According to r2SCAN, Cu1 In4 S8 Sn1 (R3m, rhombohedral) has a mean net atomic charge of Cu from Bader analysis of 0.59 e, a mean net atomic charge of In from Bader analysis of 1.41 e, a mean net atomic charge of Sn from Bader analysis of 1.39 e and a mean net atomic charge of S from Bader analysis of -0.95 e.
At the r2SCAN level, TmPO4 (I41/amd) shows a mean net atomic charge of Tm from Bader analysis of 2.31 e, a mean net atomic charge of P from Bader analysis of 3.89 e and a mean net atomic charge of O from Bader analysis of -1.55 e.
According to r2SCAN+U, Cr4 K1 O8 (I4/m, tetragonal) has a mean net atomic charge of K from Bader analysis of 0.88 e, a mean net atomic charge of Cr from Bader analysis of 2.02 e and a mean net atomic charge of O from Bader analysis of -1.12 e.
At the r2SCAN level, Sc4Cu2AuAl (R-3m) shows a mean net atomic charge of Sc from Bader analysis of 1.50 e, a mean net atomic charge of Cu from Bader analysis of -1.32 e, a mean net atomic charge of Au from Bader analysis of -2.21 e and a mean net atomic charge of Al from Bader analysis of -1.17 e.
According to r2SCAN, Ba2 Cu15 Pd2 (R-3m, rhombohedral) has a mean net atomic charge of Ba from Bader analysis of 1.17 e, a mean net atomic charge of Pd from Bader analysis of -0.37 e and a mean net atomic charge of Cu from Bader analysis of -0.11 e.
At the r2SCAN+U level, F6 Fe1 Sn1 (C2/m, monoclinic) shows a mean net atomic charge of Fe from Bader analysis of 1.67 e, a mean net atomic charge of Sn from Bader analysis of 2.88 e and a mean net atomic charge of F from Bader analysis of -0.76 e.
According to r2SCAN+U, Gd1 Mo1 O4 (I41/amd, tetragonal) has a mean net atomic charge of Gd from Bader analysis of 2.25 e, a mean net atomic charge of Mo from Bader analysis of 2.49 e and a mean net atomic charge of O from Bader analysis of -1.19 e.
At the r2SCAN level, Ni3 Ta1 Zn2 (P4/mmm, tetragonal) shows a mean net atomic charge of Ta from Bader analysis of 0.88 e, a mean net atomic charge of Ni from Bader analysis of -0.43 e and a mean net atomic charge of Zn from Bader analysis of 0.21 e.
At the r2SCAN level, Au4 Mg4 Y3 (Immm, orthorhombic) shows a mean net atomic charge of Y from Bader analysis of 1.70 e, a mean net atomic charge of Mg from Bader analysis of 1.45 e and a mean net atomic charge of Au from Bader analysis of -2.73 e.
According to r2SCAN, Ag1 F2 O2 P1 (C2/c, monoclinic) has a mean net atomic charge of Ag from Bader analysis of 0.75 e, a mean net atomic charge of P from Bader analysis of 3.90 e, a mean net atomic charge of O from Bader analysis of -1.50 e and a mean net atomic charge of F from Bader analysis of -0.83 e.
At the r2SCAN level, K1 Na3 O12 Pa4 (Im-3, cubic) shows a mean net atomic charge of K from Bader analysis of 0.84 e, a mean net atomic charge of Na from Bader analysis of 0.89 e, a mean net atomic charge of Pa from Bader analysis of 2.96 e and a mean net atomic charge of O from Bader analysis of -1.28 e.
According to r2SCAN+rVV10, Sr3Ga2Sb4 (C2/c) has a mean net atomic charge of Sr from Bader analysis of 1.42 e, a mean net atomic charge of Ga from Bader analysis of 0.33 e and a mean net atomic charge of Sb from Bader analysis of -1.23 e.